DFT results

PET-OMat-S (machine-learned potential) run on cubic Sc4C3 (I-43d) finished: unit cell volume (28 atoms) = 378.9 Å³, volume per atom = 13.53 Å³